DFT results

crystal  symmetry  case  theory  remark  result
(0001)-oriented rhombohedral Tl2LaSb4O12Cl surface  R-3, no. 148  -  r2SCAN+rVV10  may be polar  surface energy 0.62 J m-2
Tb6FeBi2  P-62m  (10-10) surface, ending in Tb over Bi and Tb  r2SCAN+rVV10  -  outward relaxation of surface Tb atoms relative to the slab center -0.20 Å
monoclinic C15H16N4O2  Cc, no. 9  -  r2SCAN+rVV10  -  formation energy relative to the convex hull 177 meV atom⁻¹; cohesive energy of the solid 4.97 eV atom⁻¹; mass per unit volume 1.34 g cm⁻³
monoclinic CuMgScTe3  P21/m, no. 11  -  r2SCAN+rVV10  -  occupation n_3d per Cu atom 9.8; band center ε_3d − E_VBM of occupied Cu states -2.70 eV; occupation n_3d per Sc atom 1.7; band center ε_3d − E_VBM of occupied Sc states -2.64 eV; occupation n_5s per Te atom 1.8; band center ε_5s − E_VBM of occupied Te states -11.42 eV
monoclinic Ta2Se3  P21/m, no. 11  (100) in-plane biaxial strain of +2.4%  r2SCAN+SOC  -  calculated band-gap energy 0.00 eV
trigonal CsBiCr2O8  P-3, no. 147  -  HSE06  -  calculated direct band gap 3.48 eV; bandgap calculated with spin–orbit coupling (SOC) 3.02 eV; calculated direct band gap with SOC 3.28 eV
orthorhombic Sr4ZnSi3  Pmm2, no. 25  -  r2SCAN  -  occupation n_3d per Zn atom 10; Zn 3d-band center vs. EF (occupied states) -7.09 eV; occupation n_3p per Si atom 3.8; Si 3p-band center vs. EF (occupied states) -2.02 eV
matlockite-type BaClF  P4/nmm  interstitial H  r2SCAN+rVV10, against HSE06's band edges  -  deepest defect level measured from the nearest band edge 2.49 eV; donor energy level below the bottom of the conduction band 2.49 eV; EA − EV 4.33 eV; ΔE_form(H_i, q = +1) at the VBM -1.43 eV
orthorhombic Li8P2Se  Immm, no. 71  -  r2SCAN  -  principal EFG component Vzz at the P site -1.41 ×10²¹ V/m²; EFG asymmetry parameter η at the P site 0.65; principal EFG component Vzz at the Se site 4.27 ×10²¹ V/m²; EFG asymmetry parameter η at the Se site 0.85
YRh4Sn6  I-42m  -  r2SCAN  -  total DOS at the Fermi energy calculated with SOC 0.44 per eV per atom
hexagonal Ba3ZrRu2O9  P63/mmc, no. 194  -  LDA  doubtful: it includes the strain energy of another functional's geometry  formation energy from the elements -2.74 eV atom⁻¹
monoclinic YScO2(O2)  Cm, no. 8  -  r2SCAN  -  formation energy relative to the convex hull 76 meV atom⁻¹; cohesive energy of the solid 6.40 eV atom⁻¹; mass per unit volume 4.67 g cm⁻³
rhombohedral ZnIn2GeO6  R3, no. 146  -  r2SCAN  -  elastic constant C11 305 GPa; elastic constant C12 148 GPa; elastic constant C13 77.5 GPa; elastic constant C33 203 GPa; elastic constant C44 51.7 GPa; elastic constant C14 20.3 GPa
monoclinic Fe2RhAl4  P2/m, no. 10  -  r2SCAN+SOC  -  magnetocrystalline anisotropy coefficient 0.14 MJ/m³
orthorhombic GdLuS3  Cmcm, no. 63  -  r2SCAN  -  elastic constant C11 174 GPa; elastic constant C12 46.7 GPa; elastic constant C13 48.7 GPa; elastic constant C22 129 GPa; elastic constant C23 63.4 GPa; elastic constant C33 133 GPa
cubic gadolinium gallium garnet  Ia-3d, no. 230  neutral Gd vacancy defect, Gd-rich  r2SCAN  -  unrelaxed formation energy E_f 15.68 eV; change in net magnetisation 4 μ_B
beta-vanadium pentoxide  P21/m, no. 11  O vacancy defect, 2e site (0.68, 0.25, 0.0), in equilibrium with the decomposition products of the host  r2SCAN+rVV10 with HSE06 band edges  further charges may be stable  defect formation energy at the valence band maximum (q = +2) -2.79 eV; defect formation energy at the valence band maximum (q = +1) -0.67 eV
C4H4O4Pb  P21/c  -  r2SCAN+rVV10 shifted to the HSE06 gap  -  refractive index n for 589 nm light polarised at 31° to the c axis 1.81; refractive index for 589 nm light polarised parallel to the b-axis 1.82; refractive index at 589 nm for light polarized at 47° to a 1.89
orthorhombic Y3Pd2Si3  Cmcm, no. 63  holes  HSE06+SOC  -  absolute Seebeck coefficient S(T = 600 K) at doping level N = 1e+18 cm⁻³ 6 uV/K; absolute Seebeck coefficient S(T = 600 K) at doping level N = 1e+19 cm⁻³ 6 uV/K; absolute Seebeck coefficient S(T = 600 K) at doping level N = 1e+20 cm⁻³ 6 uV/K
hexagonal NiPd3  P63/mmc, no. 194  -  r2SCAN  -  formation energy from the elements 0.04 eV atom⁻¹
ScRhTe  F-43m  -  r2SCAN shifted to the HSE06 gap  -  α_direct at λ = 589 nm 23 per μm; photovoltaic efficiency limit of a 0.5 μm film from direct optical transitions 30.7 %
monoclinic Ga2TeS2  Cc, no. 9  -  r2SCAN  -  ⟨V_Bader⟩(Ga) 14.3 Å^3; ⟨V_Bader⟩(Te) 39.5 Å^3; ⟨V_Bader⟩(S) 28.7 Å^3
tetragonal Sc2SnO2  I4/mmm, no. 139  -  r2SCAN  -  ⟨V_Bader⟩(Sc) 10.3 Å^3; ⟨V_Bader⟩(Sn) 40.6 Å^3; ⟨V_Bader⟩(O) 12.1 Å^3
monoclinic LiMnP2O7  C2, no. 5  -  r2SCAN+U  -  electron effective mass in a direction tilted 25 degrees from the perpendicular to the ab plane 0.58 m_e; effective mass of electrons along the crystallographic b axis 0.78 m_e
monoclinic InAl2As3  Cc, no. 9  holes  r2SCAN+SOC  -  highest power factor normalised by the relaxation time at 300 K 9.7 ×10¹⁰ W/(m K² s); highest power factor normalised by the relaxation time at 600 K 33 ×10¹⁰ W/(m K² s); highest power factor normalised by the relaxation time at 900 K 60 ×10¹⁰ W/(m K² s)
(11-20)-oriented hexagonal Ti3Fe2Ga3 surface  P-62m, no. 189  terminated by 2 Fe, with Ti beneath and, on the other side, terminated by 2 Ga, with Ga beneath  r2SCAN  -  mean specific surface energy 1.66 J m-2; average isotropic surface stress (positive = tensile) 2.3 N/m
trigonal germanium nitride  P31c, no. 159  C dopant on a N site, site 2a: 0 0 0.3  r2SCAN with HSE06 band edges  -  emission bandwidth at 300 K for hole capture by a center of charge -1 0.54 eV
trigonal Mo3IrPtAl3  P3, no. 143  P3 site ordering, fraction of unlike pairs = 58%  mBEEF  doubtful: it includes the strain energy of another functional's geometry  ΔE relative to the R3 configuration -4.398 meV atom⁻¹
monoclinic CmTaO4  P2/c, no. 13  -  r2SCAN  -  calculated band-gap energy 3.72 eV
(11-20)-oriented hexagonal Sc2Fe3Si surface  P63/mmc, no. 194  -  r2SCAN  -  surface energy 2.12 J m-2
trigonal TlTaTeO6  P312, no. 149  -  r2SCAN  -  calculated band-gap energy 1.73 eV
trigonal AlSiP  P3m1, no. 156  under uniaxial strain of -4.5% in the [0001] direction  PBEsol  -  ΔE vs. the undeformed cell 20.73 meV atom⁻¹; σ (uniaxial, tension positive) -7.121 GPa